Formula  Symmetry  Theory  Result
MgCoSi2  Cmcm  r²SCAN  imaginary part of the interband dielectric function at 0.5 eV 20; imaginary part of the interband dielectric function at 0.75 eV 12; imaginary part of the interband dielectric function at 1 eV 13; imaginary part of the interband dielectric function at 1.25 eV 10; imaginary part of the interband dielectric function at 1.5 eV 11; imaginary part of the interband dielectric function at 2 eV 18
Mg5Pd6Sb  Cmmm  r²SCAN  imaginary part of the interband dielectric function at 0.5 eV 78; imaginary part of the interband dielectric function at 0.75 eV 47; imaginary part of the interband dielectric function at 1 eV 28; imaginary part of the interband dielectric function at 1.25 eV 15; imaginary part of the interband dielectric function at 1.5 eV 11; imaginary part of the interband dielectric function at 2 eV 7.4
Ba2PdPt2  Immm  r²SCAN  imaginary part of the interband dielectric function at 3 eV 12; imaginary part of the interband dielectric function at 5 eV 6.1
W2As3  C2/m  r²SCAN  imaginary part of the interband dielectric function at 0.5 eV 30; imaginary part of the interband dielectric function at 0.75 eV 34; imaginary part of the interband dielectric function at 1 eV 28; imaginary part of the interband dielectric function at 1.25 eV 19; imaginary part of the interband dielectric function at 1.5 eV 18; imaginary part of the interband dielectric function at 2 eV 14
K4Au7Ge2  R-3m  r²SCAN  imaginary part of the interband dielectric function at 0.5 eV 23; imaginary part of the interband dielectric function at 0.75 eV 14; imaginary part of the interband dielectric function at 1 eV 11; imaginary part of the interband dielectric function at 1.25 eV 14; imaginary part of the interband dielectric function at 1.5 eV 13; imaginary part of the interband dielectric function at 2 eV 13
Y2AlSn2  P4/mbm  r²SCAN  imaginary part of the interband dielectric function at 0.5 eV 48; imaginary part of the interband dielectric function at 0.75 eV 34; imaginary part of the interband dielectric function at 1 eV 23; imaginary part of the interband dielectric function at 1.25 eV 21; imaginary part of the interband dielectric function at 1.5 eV 30; imaginary part of the interband dielectric function at 2 eV 25
Y12Cu5In  Immm  r²SCAN  imaginary part of the interband dielectric function at 0.5 eV 69; imaginary part of the interband dielectric function at 0.75 eV 50; imaginary part of the interband dielectric function at 1 eV 36; imaginary part of the interband dielectric function at 1.25 eV 31; imaginary part of the interband dielectric function at 1.5 eV 25; imaginary part of the interband dielectric function at 2 eV 15
AgGaAl  I4mm  r²SCAN  imaginary part of the interband dielectric function at 0.5 eV 39; imaginary part of the interband dielectric function at 0.75 eV 62; imaginary part of the interband dielectric function at 1 eV 54; imaginary part of the interband dielectric function at 1.25 eV 40; imaginary part of the interband dielectric function at 1.5 eV 36; imaginary part of the interband dielectric function at 2 eV 21
La2CdSi2  P4/mbm  r²SCAN  imaginary part of the interband dielectric function at 3 eV 14; imaginary part of the interband dielectric function at 5 eV 7.7
Zr2VMn3  P6_3/mmc  r²SCAN  imaginary part of the interband dielectric function at 3 eV 16; imaginary part of the interband dielectric function at 5 eV 9.6
LaRu2In2B  P4/mmm  r²SCAN  imaginary part of the interband dielectric function at 0.5 eV 52; imaginary part of the interband dielectric function at 0.75 eV 33; imaginary part of the interband dielectric function at 1 eV 30; imaginary part of the interband dielectric function at 1.25 eV 22; imaginary part of the interband dielectric function at 1.5 eV 16; imaginary part of the interband dielectric function at 2 eV 14
Mg3Au2Al  Ibam  r²SCAN  imaginary part of the interband dielectric function at 3 eV 8.8; imaginary part of the interband dielectric function at 5 eV 2.3
Y2Pt9Zn  P4/mmm  r²SCAN  imaginary part of the interband dielectric function at 0.5 eV 72; imaginary part of the interband dielectric function at 0.75 eV 50; imaginary part of the interband dielectric function at 1 eV 29; imaginary part of the interband dielectric function at 1.25 eV 25; imaginary part of the interband dielectric function at 1.5 eV 21; imaginary part of the interband dielectric function at 2 eV 25
ThCoSi3  I4mm  r²SCAN  imaginary part of the interband dielectric function at 3 eV 20; imaginary part of the interband dielectric function at 5 eV 12
La12Ru6Bi  Im-3  r²SCAN  imaginary part of the interband dielectric function at 3 eV 16; imaginary part of the interband dielectric function at 5 eV 7.1
Ca3Pd20Si6  Fm-3m  r²SCAN  imaginary part of the interband dielectric function at 3 eV 10; imaginary part of the interband dielectric function at 5 eV 5.8